| compound | space group | functional | result |
|---|---|---|---|
| C22H20CoN6O10 | P-1, no. 2 | r²SCAN+rVV10 | formation energy -0.41 eV/atom |
| LaZn3 intermetallic | Pmmn, no. 59 | DFT-r2SCAN | absorption of a small sphere in water (400 to 700 nm) 19 μm²/μm³; absorption of a small sphere in water (700 to 1350 nm) 4.9 μm²/μm³ |